Simulation summary

Q: What does r2SCAN give for Dy2Fe2Si2C (C2/m, monoclinic)?
A: The ΔE<sub>hull</sub> is 0.0 meV atom⁻¹, the D(E<sub>F</sub>) is 0.34 per eV per atom, the bare electronic specific heat coefficient γ is 5.53 mJ/(mol K²), the ρ is 7.70 g/cm³ and the non-4f contribution to the total magnetic moment is 0.00 μB per formula unit.

Task: estimate the r²SCAN+rVV10 result for LaPaTe4 (P21/m).
Answer: ΔE<sub>hull</sub> 32 meV atom⁻¹, cohesion energy 4.84 eV/atom, D(E<sub>F</sub>) 0.23 per eV per atom, bare electronic specific heat coefficient γ 3.24 mJ/(mol K²), ρ 7.54 g/cm³ and ΔE<sub>f</sub> with SOC -1.316 eV/atom

Q: What does PBEsol+DMFT give for Au<sub>2</sub>MgSi<sub>2</sub>Ti (P-6m2) (at the lattice parameters of MgScAu<sub>2</sub>Si<sub>2</sub>)?
A: The coefficient of the T-linear term in the electronic heat capacity is 12.990 mJ/(mol K²).

Task: estimate the PBEsol+DMFT result for Co<sub>6</sub>Ni<sub>5</sub> (C2/m).
Answer: coefficient of the T-linear term in the electronic heat capacity 194.3 mJ/(mol K²)

Task: estimate the r2SCAN result for MnNi<sub>14</sub>Ta (P4/mmm).
Answer: ΔE<sub>hull</sub> 43 meV atom⁻¹, cohesion energy 4.86 eV/atom, D(E<sub>F</sub>) 1.10 per eV per atom, bare electronic specific heat coefficient γ 41.4 mJ/(mol K²), ρ 9.89 g/cm³ and ΔE<sub>f</sub> with SOC -0.094 eV/atom

Q: What does self-consistent phonons (a learned potential corrected by r²SCAN, on DFT's structure as the potential relaxed it when warm) give for B3 AlAs (temperature: 300)?
A: The vibrational contribution to the free energy at 300 K by SCPH with an interatomic potential corrected to the r2SCAN level is 5.0 meV atom⁻¹, the lattice vibrational entropy at T = 300 K (SCPH, ML force field corrected to r2SCAN) is 53.2 J/(mol K), the lowest temperature of dynamical stability from SCPH with an r2SCAN-corrected MLIP is 0.0 K and the anharmonicity measure σ^A at 300 K without zero-point motion (SCPH, r2SCAN-corrected potential) is 0.16.
When it is measured, the standard entropy is 60.25 J/(mol K) (298.15 K).

Task: estimate the r2SCAN result for AuGe<sub>13</sub>PSi<sub>17</sub> (P1).
Answer: ΔE<sub>hull</sub> 57 meV atom⁻¹, cohesion energy 4.23 eV/atom, D(E<sub>F</sub>) 0.11 per eV per atom, bare electronic specific heat coefficient γ 8.0 mJ/(mol K²), ρ 4.05 g/cm³ and ΔE<sub>f</sub> with SOC 0.031 eV/atom

Task: estimate the r²SCAN+rVV10 result for Ag<sub>2</sub>RhSr<sub>8</sub> (C2/m).
Answer: ΔE<sub>hull</sub> 68 meV atom⁻¹, cohesion energy 2.63 eV/atom, D(E<sub>F</sub>) 0.53 per eV per atom, bare electronic specific heat coefficient γ 13.9 mJ/(mol K²) and ρ 3.56 g/cm³

Task: estimate the r2SCAN result for Al<sub>3</sub>Mn<sub>2</sub>Si (Fd-3m).
Answer: ΔE<sub>hull</sub> 57 meV atom⁻¹, cohesion energy 3.89 eV/atom, D(E<sub>F</sub>) 0.30 per eV per atom, bare electronic specific heat coefficient γ 4.26 mJ/(mol K²) and ρ 4.39 g/cm³

Q: What does r²SCAN+rVV10 give for In<sub>2</sub>S<sub>3</sub> (P6<sub>1</sub>)?
A: The phonon contribution to the entropy (T = 50 K) is 25.0 J/(mol K), the phonon contribution to the entropy (T = 100 K) is 61.0 J/(mol K), the phonon contribution to the entropy (T = 200 K) is 121.5 J/(mol K), the phonon contribution to the entropy (T = 298 K) is 165.0 J/(mol K), the phonon contribution to the entropy (T = 600 K) is 248.0 J/(mol K) and the phonon contribution to the entropy (T = 1000 K) is 311.0 J/(mol K).
Measurements on In2S3 (I41/amd) find a standard entropy of 164 J/(mol K) (298 K).

Task: estimate the a learned potential, harmonic, at constant volume, on a structure that the potential relaxed and DFT didn't result for pseudobrookite-type O<sub>5</sub>Sc<sub>2</sub>Ti.
Answer: harmonic heat capacity at 298 K by a learned potential 146.4 J/(mol K)

Q: What does r2SCAN give for LaAgSi (P63mc)?
A: The ΔE<sub>hull</sub> is 0.0 meV atom⁻¹, the cohesion energy is 4.45 eV/atom, the D(E<sub>F</sub>) is 0.15 per eV per atom, the bare electronic specific heat coefficient γ is 1.05 mJ/(mol K²) and the ρ is 6.43 g/cm³.

Task: estimate the r2SCAN result for Pd<sub>3</sub>S (Cmcm).
Answer: phonon contribution to the entropy (T = 50 K) 18.4 J/(mol K), phonon contribution to the entropy (T = 100 K) 52.4 J/(mol K), phonon contribution to the entropy (T = 200 K) 105.6 J/(mol K), phonon contribution to the entropy (T = 298 K) 141.6 J/(mol K), phonon contribution to the entropy (T = 600 K) 208.8 J/(mol K) and phonon contribution to the entropy (T = 1000 K) 259.2 J/(mol K)

Task: estimate the r2SCAN result for CrPd9Au2 (P4/mmm).
Answer: ΔE<sub>hull</sub> 2 meV atom⁻¹, cohesion energy 4.03 eV/atom, D(E<sub>F</sub>) 1.29 per eV per atom, bare electronic specific heat coefficient γ 36.5 mJ/(mol K²), ρ 12.73 g/cm³ and ΔE<sub>f</sub> with SOC -0.098 eV/atom

Q: What does PBEsol+DMFT give for In<sub>2</sub>LaPdPt (P4/nmm)?
A: The coefficient of the T-linear term in the electronic heat capacity is 6.845 mJ/(mol K²).

Task: estimate the r²SCAN+rVV10, harmonic, at constant volume result for Ca<sub>2</sub>O<sub>7</sub>V<sub>2</sub> (P-1).
Answer: harmonic vibrational heat capacity at 298 K calculated with r2SCAN 202 J/(mol K)
In the lab, it shows a heat capacity of 213.9 J/(mol K) (298 K).

Q: What does r2SCAN give for Nd<sub>4</sub>S<sub>12</sub>Si<sub>3</sub> (R3c)?
A: The C<sub>V</sub>,m at 50 K is 110 J/(mol K), the C<sub>V</sub>,m at 100 K is 238 J/(mol K), the C<sub>V</sub>,m at 200 K is 363 J/(mol K), the C<sub>V</sub>,m at 298 K is 414 J/(mol K), the C<sub>V</sub>,m at 600 K is 456 J/(mol K) and the C<sub>V</sub>,m at 1000 K is 467 J/(mol K).

Task: estimate the r2SCAN result for Ba<sub>3</sub>LiO<sub>9</sub>Tc<sub>2</sub> (P-3m1).
Answer: ΔE<sub>hull</sub> 0.0 meV atom⁻¹, cohesion energy 5.47 eV/atom, D(E<sub>F</sub>) 0.22 per eV per atom, bare electronic specific heat coefficient γ 7.8 mJ/(mol K²) and ρ 6.36 g/cm³

Q: What does r2SCAN give for Yb2CoH5 (I4mm)?
A: The ΔE<sub>hull</sub> is 39 meV atom⁻¹, the cohesion energy is 3.12 eV/atom, the D(E<sub>F</sub>) is 0.57 per eV per atom, the bare electronic specific heat coefficient γ is 10.64 mJ/(mol K²), the ρ is 8.32 g/cm³ and the ΔE<sub>f</sub> with SOC is -0.568 eV/atom.

Task: estimate the PET-MAD, harmonic, at constant volume, on a structure that the potential relaxed and DFT didn't result for Ba<sub>2</sub>HfNbTe<sub>6</sub> (P3).
Answer: harmonic heat capacity at 298 K by a learned potential 245 J/(mol K)

Task: estimate the r²SCAN+rVV10 result for HSbSr<sub>2</sub> (P4/nmm).
Answer: phonon contribution to the entropy (T = 50 K) 20.4 J/(mol K), phonon contribution to the entropy (T = 100 K) 56.4 J/(mol K), phonon contribution to the entropy (T = 200 K) 103.6 J/(mol K), phonon contribution to the entropy (T = 298 K) 134.4 J/(mol K), phonon contribution to the entropy (T = 600 K) 195.2 J/(mol K) and phonon contribution to the entropy (T = 1000 K) 243.6 J/(mol K)

Task: estimate the PET-MAD, harmonic, at constant volume, on a structure that the potential relaxed and DFT didn't result for Y2Te2S (Cmcm).
Answer: harmonic heat capacity at 298 K by a learned potential 119.5 J/(mol K)

Q: What does r2SCAN give for Pt-substituted PdIn (3 of 10 Pd sites)?
A: The volume change relative to the constituent elements is -15.0 %, the heat of formation is -0.553 eV/atom and the reaction energy for formation from competing phases is 0.042 eV/atom.

Q: What does PBEsol+DMFT give for the (100) surface of LaNiRhSi<sub>2</sub> (I-4m2) (6.1 Å thick layer)?
A: The coefficient of the T-linear term in the electronic heat capacity is 8.485 mJ/(mol K²).